PbSiC2 (space group P3m1)
functional: DFT-LDA
unit-cell volume: 110.2 Å³
number of atoms in the cell: 8

cubic Zn₂TiO₄ (zinc orthotitanate) (space group Fd3̄m)
functional: r2SCAN meta-GGA
conventional cell volume (Z = 8): 600.3 Å³
volume per atom: 10.72 Å³

tetragonal CaH₂ (calcium hydride) (space group P4₂/mnm)
functional: r2SCAN meta-GGA
unit cell volume (6 atoms): 94.35 Å³
volume per atom: 15.73 Å³

tetragonal CuAl₃ (space group I4/mmm)
functional: EAM (force field)
unit-cell volume (8 atoms): 124.7 Å³

orthorhombic Hf₃CN₂ (space group Immm)
functional: r2SCAN meta-GGA
unit cell volume (12 atoms): 142.8 Å³

triclinic CsInBr₃ (space group P1̄)
functional: r2SCAN meta-GGA
unit cell volume (Z = 2): 436.9 Å³

trigonal Sn₃GeS₂Se₆ (space group P3m1)
functional: rVV10
cell volume V: 304.0 Å³
number of atoms in the cell: 12
volume per atom: 25.34 Å³

wurtzite ZnS (space group P63mc)
functional: DFT (PBEsol)
unit cell volume: 78.91 Å³
number of formula units Z: 2

rhombohedral GaAlP₂ (space group R3m)
functional: r2SCAN+rVV10
unit cell volume (hexagonal axes, 12 atoms): 243.5 Å³

triclinic Na₄Fe₅O₁₀ (space group P1̄)
functional: r2SCAN+U+rVV10
unit cell volume: 208.8 Å³
number of atoms in the cell: 19
volume per atom: 10.99 Å³

Ca2MgWO6 (space group R3)
functional: r2SCAN meta-GGA
volume of the conventional unit cell (hexagonal axes, 30 atoms): 349.8 Å³

tetragonal SrAgTeCl (space group P4/nmm)
functional: r2SCAN+rVV10
volume of the unit cell (8 atoms): 210.4 Å³
volume per atom: 26.30 Å³

tetragonal La₂Ni₄AlSn₃ (space group P4̄m2)
functional: r2SCAN meta-GGA
volume of the unit cell: 196.7 Å³
number of formula units Z: 1

orthorhombic Pb₂SeS₃ (space group Pmc2₁)
functional: DFT-LDA
cell volume: 277.0 Å³
number of formula units Z: 2

rhombohedral Mg₈As₄Br₃Cl (space group R3̄m)
functional: SevenNet-0 (machine-learned potential)
conventional cell volume (hexagonal axes): 1091 Å³
number of atoms in the cell: 48
volume per atom: 22.73 Å³

rhombohedral Zn₂TiSnO₆ (space group R3)
functional: DFT (PBEsol)
unit cell volume (hexagonal axes, 30 atoms): 326.4 Å³

triclinic CaC₂ (calcium carbide) (space group P1̄)
functional: r2SCAN meta-GGA
unit cell volume: 349.2 Å³
number of atoms in the cell: 24

orthorhombic SnSi (space group I2₁2₁2₁)
functional: GFN1-xTB (tight binding)
remark: doubtful: it relaxed to a cell whose proportions differ from the given one's by over 8%
cell volume (16 atoms): 403.7 Å³

monoclinic K₂AcYSe₄ (space group P2/m)
functional: MACE-MPA-0 (machine-learned potential)
conventional cell volume (8 atoms): 260.6 Å³

orthorhombic Sr₂TiSnO₆ (space group Pmm2)
functional: DFT (PBEsol)
cell volume V (Z = 1): 126.4 Å³

tetragonal Sc₂FeAl₄Si₂ (space group I4/mmm)
functional: DFT (PBEsol)
unit-cell volume (18 atoms): 293.3 Å³

Cu(OH)Cl (space group P21/c)
functional: r2SCAN+rVV10
cell volume V: 200.3 Å³
number of formula units Z: 4

orthorhombic Cs₃KRb₂S₆ (space group Imm2)
functional: r2SCAN meta-GGA
cell volume V: 958.4 Å³
number of atoms in the cell: 24
volume per atom: 39.93 Å³

orthorhombic Se (selenium) (space group Cmcm)
functional: optB88-vdW
unit-cell volume: 243.7 Å³
number of atoms in the cell: 8

BaCaTi2O6 (space group P4/mmm)
functional: rigid-ion Morse (force field)
cell volume V: 121.1 Å³
number of formula units Z: 1

Fe2Rh5Sn (space group Pbam)
functional: r2SCAN meta-GGA
unit cell volume (16 atoms): 229.4 Å³
volume per atom: 14.34 Å³

V2MoSe6 (space group P63/mmc)
functional: vdW-DF-cx
cell volume: 355.3 Å³
number of formula units Z: 2

tetragonal LiAg₂NbS₄ (space group P4̄2m)
functional: DFT (PBEsol)
unit cell volume (8 atoms): 210.2 Å³
volume per atom: 26.28 Å³

monoclinic HfTiNi₂SiGe (space group Cm)
functional: HSE06 hybrid DFT
conventional cell volume: 364.4 Å³
number of formula units Z: 4

trigonal Hf₃TaFe₈ (space group P3m1)
functional: DFT (PBE)
unit cell volume: 166.2 Å³
number of formula units Z: 1

hexagonal TaTiPtAl₃ (space group P6̄m2)
functional: EAM (force field)
remark: doubtful: it relaxed to a cell whose proportions differ from the given one's by over 8%
volume of the unit cell: 200.5 Å³
number of atoms in the cell: 12

orthorhombic TiMoIr₂Co₄ (space group Amm2)
functional: HSE06 hybrid DFT
unit cell volume: 195.7 Å³
number of formula units Z: 2
volume per atom: 12.23 Å³